r2SCAN run on Fe2CoSn3 (Cmmm, no. 65) finished: energy above hull = 167 meV/atom, cohesive energy = 3.89 eV/atom, states at Fermi level = 0.56 per eV per atom, unenhanced Sommerfeld coefficient = 7.86 mJ/(mol K²), density = 7.99 g/cm³, formation energy with spin-orbit coupling = 0.086 eV/atom
r2SCAN run on KNpB12 (Fm-3m, no. 225) finished: energy above hull = 0.0 meV/atom, cohesive energy = 6.04 eV/atom, states at Fermi level = 0.03 per eV per atom, unenhanced Sommerfeld coefficient = 1.1 mJ/(mol K²), density = 4.68 g/cm³, formation energy with spin-orbit coupling = -0.343 eV/atom